Simulation summary

| Formula | Symmetry | Theory | Remark | Result |
|---|---|---|---|---|
| CsLiCdP2O7 | Pmc21 | r2SCAN meta-GGA | - | energy above the convex hull 0.0 meV per atom; atomisation energy per atom 4.85 eV per atom; ρ 3.94 g/cm^3 |
| Rb6MgO4 | P63mc | r2SCAN meta-GGA | - | energy above the convex hull 0.0 meV per atom; atomisation energy per atom 3.01 eV per atom; ρ 4.23 g/cm^3 |
| AgVP2S6 | P2/c | r²SCAN+rVV10 | - | energy above the convex hull 0.0 meV per atom; atomisation energy per atom 3.90 eV per atom; ρ 3.35 g/cm^3 |
| PbZnUO5 | C2/c | r2SCAN meta-GGA | - | energy above the convex hull 47 meV per atom; atomisation energy per atom 5.36 eV per atom; ρ 7.81 g/cm^3; formation energy with SOC -2.354 eV per atom |
| HfAs8O18 | C2/c | r2SCAN meta-GGA | - | energy above the convex hull 0.0 meV per atom; atomisation energy per atom 4.53 eV per atom; ρ 4.77 g/cm^3; formation energy with SOC -1.553 eV per atom |
| K2HfI6O18 | R-3, rhombohedral | r2SCAN meta-GGA | - | energy above the convex hull 0.0 meV per atom; atomisation energy per atom 3.43 eV per atom; ρ 5.01 g/cm^3; formation energy with SOC -0.945 eV per atom |
| Zn2KAsH2 | P21/m, monoclinic | r2SCAN meta-GGA | - | energy above the convex hull 43 meV per atom; atomisation energy per atom 2.15 eV per atom; ρ 3.48 g/cm^3 |
| Er2Na2B2TeO10 | P21/c, monoclinic | r2SCAN meta-GGA | 4f levels left out | energy above the convex hull 0.0 meV per atom; ρ 5.71 g/cm^3; formation energy with SOC -2.666 eV per atom |
| CoFr2F5 | Pmmm, orthorhombic | r²SCAN+U | - | energy above the convex hull 0.0 meV per atom; ρ 5.46 g/cm^3; formation energy with SOC -2.627 eV per atom |
| InGdBr6 | C2, monoclinic | r²SCAN+rVV10 | - | energy above the convex hull 28 meV per atom; atomisation energy per atom 3.51 eV per atom; ρ 4.74 g/cm^3 |
| AuSbO4 | Cmmm, orthorhombic | r²SCAN+rVV10 | - | energy above the convex hull 65 meV per atom; atomisation energy per atom 3.88 eV per atom; ρ 7.70 g/cm^3; formation energy with SOC -0.888 eV per atom |
| SnNaCsI6 | P312, trigonal | r²SCAN+rVV10 | - | energy above the convex hull 101 meV per atom; atomisation energy per atom 2.44 eV per atom; ρ 3.92 g/cm^3; formation energy with SOC -0.874 eV per atom |
| C7H15NO10Zn | P-1, triclinic | r²SCAN+rVV10 | - | energy above the convex hull 84 meV per atom; atomisation energy per atom 4.49 eV per atom; ρ 1.98 g/cm^3 |
| ordered LiBr0.2Cl0.8 | C2/m, monoclinic | r2SCAN meta-GGA | - | energy above the convex hull 8 meV per atom; atomisation energy per atom 3.44 eV per atom; ρ 2.43 g/cm^3 |
| CuCo2O4 | I41/amd | r²SCAN+U | One compound that might be among its lowest competing phases, Cu5Co19O32 (structure by analogy, space group R3m, with 56 atoms in its primitive cell), went uncalculated, so the energy above the hull may be too low | energy above the convex hull 21 meV per atom |
| GaCa11P9 | Iba2, orthorhombic | r2SCAN meta-GGA | - | energy above the convex hull 0.0 meV per atom; atomisation energy per atom 3.98 eV per atom; ρ 2.74 g/cm^3 |
| RuBi4I2 | I4/m | r²SCAN+rVV10 | - | energy above the convex hull 0.0 meV per atom; atomisation energy per atom 3.05 eV per atom; ρ 8.25 g/cm^3; formation energy with SOC -0.172 eV per atom |
| PuBe2RbCl8 | R-3, rhombohedral | r²SCAN+rVV10 | - | energy above the convex hull 46 meV per atom; atomisation energy per atom 3.96 eV per atom; ρ 3.53 g/cm^3; formation energy with SOC -2.048 eV per atom |
| BiLiKCl5 | C2/c, monoclinic | r²SCAN+rVV10 | - | energy above the convex hull 42 meV per atom; atomisation energy per atom 3.17 eV per atom; ρ 3.13 g/cm^3; formation energy with SOC -1.658 eV per atom |
| AgBa8As5 | I-4, tetragonal | r²SCAN+rVV10 | - | energy above the convex hull 0.0 meV per atom; atomisation energy per atom 3.83 eV per atom; ρ 5.32 g/cm^3 |
| VTlBr2F | P4/mmm, tetragonal | r²SCAN+U+rVV10 | - | energy above the convex hull 74 meV per atom; ρ 6.17 g/cm^3; formation energy with SOC -1.537 eV per atom |
| Fe4O5F3 | Pc, monoclinic | r²SCAN+U | - | energy above the convex hull 71 meV per atom; ρ 4.67 g/cm^3 |
| HfAg2Rb2Te4 | C222, orthorhombic | r²SCAN+rVV10 | - | energy above the convex hull 0.0 meV per atom; atomisation energy per atom 3.61 eV per atom; ρ 5.80 g/cm^3; formation energy with SOC -0.860 eV per atom |
| Al2CaKF9 | C2221, orthorhombic | r2SCAN meta-GGA | - | energy above the convex hull 0.0 meV per atom; atomisation energy per atom 5.25 eV per atom; ρ 3.07 g/cm^3 |